First-principles data

When CrSe in P42/mmc is calculated with r²SCAN+rVV10, the total spin moment is 4.0 μB per formula unit.
When Ru2Ta2HfB2 in Cmmm is calculated with r²SCAN, the magnetic moment per formula unit is 0.3 μB.
When TaSr3NaO6 in R-3c is calculated with r²SCAN, the magnetic moment is 0.00 μB per formula unit.
When Ni2Cu3CoRh2 in Fmm2 is calculated with PBEsol (remark: another spin order may be lower), the magnetic moment is 3.64 μB per formula unit.
We ran PBEsol on Ca2CrSbO6 in P21/c and found that its magnetic moment per formula unit is 3.0 μB.
We ran r²SCAN on Mn4Pt2Cu2N in P4/mmm and found that its magnetic moment is 0.00 μB/formula unit.
When NiNa2SbF7 in Imma is calculated with r²SCAN, the total magnetic moment per formula unit is 0.00 μ_B.
When ilmenite nickel titanium trioxide is calculated with PBE (remark: other calculations of this phase find no net moment), the total magnetic moment is 2.0 μB per formula unit.
We ran B3LYP on Heusler AlTiNi2 and found that its total magnetic moment per formula unit is 0.6 μ_B.
When Rh2Ni17O20 in P1 is calculated with r²SCAN+U, the magnetic moment is 2.00 μB per formula unit.
When Cu16Hg7BeGe8S32 in Cm is calculated with r²SCANh, the total magnetic moment per formula unit is 0.00 μB.
When Ba5PtAs3 in P63/mcm is calculated with r²SCAN, the net moment is 0.66 μB/formula unit.